DFT results

Task: estimate the r²SCAN+rVV10 with HSE06 band edges result for monoclinic Ga2O3(100) grown on InN(11-20).
Answer: valence-band edge of Ga2O3 above that of InN -1.85 eV and conduction-band edge of Ga2O3 above that of InN 1.64 eV
When the interface of Ga2O3 with InN is measured, the valence band offset is 0.55 eV (InN's edge is the higher, InN film on beta-Ga2O3, some interfacial oxygen likely, XPS) and the conduction band offset is 3.35 eV (in size, XPS Kraut method).

Task: estimate the PET-OMat-S (machine-learned potential) result for ordered Ba0.5Sr0.5Au2 [P6/mmm, no. 191].
Answer: softest optical mode frequency at q = 0 (negative if unstable) 37.31 1/cm